Calculations on α-AlNaO$_2$ with DFT-r2SCAN yield a root-mean-square displacement of Na along one axis at 0 K of 0.056 Å, a root-mean-square displacement of Al along one axis at 0 K of 0.042 Å and a root-mean-square displacement of O along one axis at 0 K of 0.049 Å.

Calculations on monoclinic AlCaBaF$_7$ in P2/c, #13 with DFT-r2SCAN yield a root-mean-square displacement of Ba along one axis at 0 K of 0.039 Å, a root-mean-square displacement of Ca along one axis at 0 K of 0.047 Å, a root-mean-square displacement of Al along one axis at 0 K of 0.045 Å and a root-mean-square displacement of F along one axis at 0 K of 0.064 Å.

Calculations on AgMnSnS₄ in Imma with DFT-r2SCAN yield a root-mean-square displacement of Ag along one axis at 0 K of 0.048 Å, a root-mean-square displacement of Mn along one axis at 0 K of 0.048 Å, a root-mean-square displacement of Sn along one axis at 0 K of 0.039 Å and a root-mean-square displacement of S along one axis at 0 K of 0.051 Å.

Calculations on trigonal MgBr$_2$ in P$\bar{3}$m1, #164 with r²SCAN+rVV10 yield a root-mean-square displacement of Mg along one axis at 0 K of 0.062 Å and a root-mean-square displacement of Br along one axis at 0 K of 0.048 Å.

Calculations on inverse spinel CuFe2O4 in Imma with r²SCAN+U yield a root-mean-square displacement of Cu along one axis at 0 K of 0.040 Å, a root-mean-square displacement of Fe along one axis at 0 K of 0.039 Å and a root-mean-square displacement of O along one axis at 0 K of 0.054 Å.

Calculations on Ca3BCNCl2 in Pnma with DFT-r2SCAN yield a root-mean-square displacement of Ca along one axis at 0 K of 0.051 Å, a root-mean-square displacement of B along one axis at 0 K of 0.059 Å, a root-mean-square displacement of C along one axis at 0 K of 0.062 Å, a root-mean-square displacement of N along one axis at 0 K of 0.063 Å and a root-mean-square displacement of Cl along one axis at 0 K of 0.057 Å.

Calculations on monoclinic Mg$_4$NF$_5$ in C2/m, #12 with DFT-r2SCAN yield a root-mean-square displacement of Mg along one axis at 0 K of 0.052 Å, a root-mean-square displacement of N along one axis at 0 K of 0.051 Å and a root-mean-square displacement of F along one axis at 0 K of 0.062 Å.

With DFT-r2SCAN, we obtain for hexagonal AlNb$_4$C$_3$ in P6$_3$/mmc, #194 a root-mean-square displacement of Nb along one axis at 0 K of 0.031 Å, a root-mean-square displacement of Al along one axis at 0 K of 0.055 Å and a root-mean-square displacement of C along one axis at 0 K of 0.050 Å.

With DFT-r2SCAN, we obtain for monoclinic MnLaOSe$_2$ in C2/m, #12 a root-mean-square displacement of La along one axis at 0 K of 0.035 Å, a root-mean-square displacement of Mn along one axis at 0 K of 0.044 Å, a root-mean-square displacement of O along one axis at 0 K of 0.060 Å and a root-mean-square displacement of Se along one axis at 0 K of 0.044 Å.

With DFT-r2SCAN, we obtain for monoclinic TiMn$_2$S$_4$ in C2/m, #12 a root-mean-square displacement of Mn along one axis at 0 K of 0.050 Å, a root-mean-square displacement of Ti along one axis at 0 K of 0.048 Å and a root-mean-square displacement of S along one axis at 0 K of 0.051 Å.

Calculations on rhombohedral Hf$_3$K$_2$OF$_{12}$ in R$\bar{3}$m, #166 with DFT-r2SCAN yield a root-mean-square displacement of K along one axis at 0 K of 0.065 Å, a root-mean-square displacement of Hf along one axis at 0 K of 0.028 Å, a root-mean-square displacement of O along one axis at 0 K of 0.051 Å and a root-mean-square displacement of F along one axis at 0 K of 0.060 Å.

With r²SCAN+rVV10, we obtain for HfTeSe in C2/m a root-mean-square displacement of Hf along one axis at 0 K of 0.035 Å, a root-mean-square displacement of Te along one axis at 0 K of 0.037 Å and a root-mean-square displacement of Se along one axis at 0 K of 0.041 Å.

Calculations on K2TiS3 in C2/c with r²SCAN+rVV10 yield a root-mean-square displacement of K along one axis at 0 K of 0.069 Å, a root-mean-square displacement of Ti along one axis at 0 K of 0.048 Å and a root-mean-square displacement of S along one axis at 0 K of 0.065 Å.

With DFT-r2SCAN, we obtain for NaScGe2O6 in C2/c a root-mean-square displacement of Na along one axis at 0 K of 0.070 Å, a root-mean-square displacement of Sc along one axis at 0 K of 0.041 Å, a root-mean-square displacement of Ge along one axis at 0 K of 0.036 Å and a root-mean-square displacement of O along one axis at 0 K of 0.059 Å.

Calculations on orthorhombic TiEu$_2$O$_5$ with DFT-r2SCAN yield a root-mean-square displacement of Eu along one axis at 0 K of 0.031 Å, a root-mean-square displacement of Ti along one axis at 0 K of 0.037 Å and a root-mean-square displacement of O along one axis at 0 K of 0.057 Å.

With DFT-r2SCAN, we obtain for orthorhombic Ti$_2$S in Pnnm, #58 a root-mean-square displacement of Ti along one axis at 0 K of 0.040 Å and a root-mean-square displacement of S along one axis at 0 K of 0.044 Å.

With r²SCAN+U, we obtain for orthorhombic GaCoCuO$_4$ in Imma, #74 a root-mean-square displacement of Cu along one axis at 0 K of 0.035 Å, a root-mean-square displacement of Co along one axis at 0 K of 0.039 Å, a root-mean-square displacement of Ga along one axis at 0 K of 0.036 Å and a root-mean-square displacement of O along one axis at 0 K of 0.051 Å.

With DFT-r2SCAN, we obtain for orthorhombic Ag$_2$SiO$_3$ in P2$_1$2$_1$2$_1$, #19 a root-mean-square displacement of Ag along one axis at 0 K of 0.046 Å, a root-mean-square displacement of Si along one axis at 0 K of 0.044 Å and a root-mean-square displacement of O along one axis at 0 K of 0.060 Å.

With DFT-r2SCAN, we obtain for monoclinic VMn$_2$Se$_4$ in C2/m, #12 a root-mean-square displacement of Mn along one axis at 0 K of 0.048 Å, a root-mean-square displacement of V along one axis at 0 K of 0.047 Å and a root-mean-square displacement of Se along one axis at 0 K of 0.043 Å.

With DFT-r2SCAN, we obtain for monoclinic GdSr$_2$SbO$_6$ in P2$_1$/c, #14 a root-mean-square displacement of Sr along one axis at 0 K of 0.041 Å, a root-mean-square displacement of Gd along one axis at 0 K of 0.030 Å, a root-mean-square displacement of Sb along one axis at 0 K of 0.028 Å and a root-mean-square displacement of O along one axis at 0 K of 0.060 Å.

Calculations on tetragonal Sn$_4$RuMg in I4/mcm, #140 with DFT-r2SCAN yield a root-mean-square displacement of Mg along one axis at 0 K of 0.059 Å, a root-mean-square displacement of Ru along one axis at 0 K of 0.035 Å and a root-mean-square displacement of Sn along one axis at 0 K of 0.037 Å.

With DFT-r2SCAN, we obtain for rhombohedral V$_3$GaCoSe$_8$ in R3m, #160 a root-mean-square displacement of Co along one axis at 0 K of 0.044 Å, a root-mean-square displacement of Ga along one axis at 0 K of 0.041 Å, a root-mean-square displacement of V along one axis at 0 K of 0.042 Å and a root-mean-square displacement of Se along one axis at 0 K of 0.041 Å.

With DFT-r2SCAN, we obtain for hexagonal Ir$_3$YB$_2$ in P6/mmm, #191 a root-mean-square displacement of Y along one axis at 0 K of 0.040 Å, a root-mean-square displacement of Ir along one axis at 0 K of 0.030 Å and a root-mean-square displacement of B along one axis at 0 K of 0.062 Å.

With DFT-r2SCAN, we obtain for orthorhombic RbH$_2$PO$_2$ in Pnma, #62 a root-mean-square displacement of Rb along one axis at 0 K of 0.057 Å, a root-mean-square displacement of H along one axis at 0 K of 0.168 Å, a root-mean-square displacement of P along one axis at 0 K of 0.068 Å and a root-mean-square displacement of O along one axis at 0 K of 0.085 Å.